* Ni6Rh2Zn (C2/m): r2SCAN magnetic moment per atom 0.6 μ_B/atom
* Rb2SnSb (Pbcm): r²SCAN+rVV10 plasma energy 2.04 eV, rms Fermi velocity ⟨v_F²⟩^(1/2) 6.21 ×10⁵ m/s, product of resistivity and mean free path 94.2 ×10⁻¹⁶ Ω m², minimum plasma energy ħω_p 0.48 eV, maximum plasma frequency 3.46 eV, ρλ along the most favorable axis 36.7 ×10⁻¹⁶ Ω m²
* YIr/6H-SiC(0001) interface: r²SCAN with HSE06 band edges (remark: this method failed its lab check) φ_Bn 1.16 eV, φ_Bp 1.75 eV
* LiBaErS3 (Cmcm): HSE06 (remark: 4f levels left out) theoretical E_gap 2.7 eV
* LaYCu2 (Amm2): r2SCAN interband ε_2 at 0.5 eV 103, interband ε_2 at 0.75 eV 52, interband ε_2 at 1 eV 40, interband ε_2 at 1.25 eV 32, interband ε_2 at 1.5 eV 23, interband ε_2 at 2 eV 12
* TaSn3SSe7 (P3m1), substitutional Nb on the Ta site (Nb_Ta), 1 in 4: rVV10 D(E) averaged from about 0.4 eV below to about 0.4 eV above E_F 0.258 states/eV per atom
* Li2CaGeO4 (I-42m): r2SCAN rms thermal displacement of O atoms parallel to c at 298 K 0.099 angstrom, rms displacement of O perpendicular to c at 298 K 0.080 angstrom
* Ba3AgZn2 (P4/mmm): r2SCAN reflectance dip wavelength 630 nm, reflectance at the dip 42 %
* YbAgO2 (R-3m): HSE06 optical dielectric constant 4.34, refractive index 2.08, birefringence δ 0.069, reflectivity below the band gap 0.124, electronic polarizability α_e 7.95 Å³ per formula unit
* Ruddlesden-Popper Ba2SnO4 (I4/mmm): r²SCAN, without spin-orbit coupling, at 300 K electron density-of-states effective mass 0.40 mₑ, m*_DOS,h 5.87 mₑ
* KTlTe5 (Cm): r²SCAN+rVV10 N_6s(E_F) of Tl in states/(eV·Tl atom) 0.00, N_6p(E_F) of Tl in states/(eV·Tl atom) 0.005, N_5s(E_F) of Te in states/(eV·Te atom) 0.001, N_5p(E_F) of Te in states/(eV·Te atom) 0.019
* AgOCN (P2_1/m): r²SCAN+rVV10 E_form -0.3 eV/atom [measured: formation enthalpy = -21.2 kcal/mol (cyanate, single crystal)]
* Fe2Pd (Cmcm): r2SCAN E_form 0.0 eV/atom
* ZrPdIn (P-62m): r2SCAN real permittivity ε′ at 633 nm 3.4, ε″(633 nm) 31
* Sr2PdAuIn4 (Amm2), Pt substituting for Pd, 1 in 4: r2SCAN D(E) averaged from about 0.4 eV below to about 0.4 eV above E_F 0.384 states/eV per atom
* ordered BaPtZn0.5Cd0.5 (C2/m): BEEF-vdW D(E) averaged from about 0.4 eV below to about 0.4 eV above E_F 0.440 states/eV per atom, alloy formation enthalpy from the P63/mmc parent compounds BaPtZn and BaPtCd -0.720 meV/atom
* Ti3TaC4 (Pm-3m): r2SCAN shear modulus G 217 GPa, Young's modulus 520 GPa
* NbVMo4 (P4/mmm): r2SCAN first-neighbor distance r(V–Mo) 2.70 angstrom, nearest-neighbour Mo–Mo distance 2.71 angstrom, first-neighbor distance r(Nb–Mo) 2.77 angstrom
* half-Heusler HfNiPb: PBEsol softest optical mode frequency at q = 0 (negative if unstable) 142.7 cm⁻¹, average lattice thermal conductivity at room temperature 15.66 W/(m·K), average lattice thermal conductivity of the isotopically pure crystal at room temperature 15.79 W/(m·K)
* Mo2SSeTe2 (C2/m), sheet, 2 layers: r²SCAN+D3(BJ) cleaving energy 0.5 J/m2
* C20H12FeN8Pt (P-1), positive charge carriers (holes): r²SCAN + SOC Seebeck coefficient at 900 K and a carrier concentration of 1e+18 cm⁻³ 778 μV/K, Seebeck coefficient at 900 K and a carrier concentration of 1e+19 cm⁻³ 581 μV/K, Seebeck coefficient at 900 K and a carrier concentration of 1e+20 cm⁻³ 383 μV/K, Seebeck coefficient at 900 K and a carrier concentration of 1e+21 cm⁻³ 189 μV/K
* PdCu2Au2Zn2 (C2/m): r2SCAN stiffness matrix element C46 9.5 GPa
* TeSeO (P2_1/m), positive charge carriers (holes): HSE06 + SOC Seebeck coefficient at room temperature and a carrier concentration of 1e+18 cm⁻³ 500 μV/K, Seebeck coefficient at room temperature and a carrier concentration of 1e+19 cm⁻³ 304 μV/K, Seebeck coefficient at room temperature and a carrier concentration of 1e+20 cm⁻³ 133 μV/K, Seebeck coefficient at room temperature and a carrier concentration of 1e+21 cm⁻³ 42 μV/K
* Li15Ba2Al2 (R-3m): r²SCAN+rVV10 elongation of the equilibrium morphology 1.08, particle flatness (Wulff model) 1, percentage of total facet area from the dominant form in the equilibrium morphology 25 %, average surface energy of the equilibrium crystal shape 0.53 J/m2, E_form (5 nm NP) 0.070 eV/atom, particle sphericity from the Wulff construction 0.97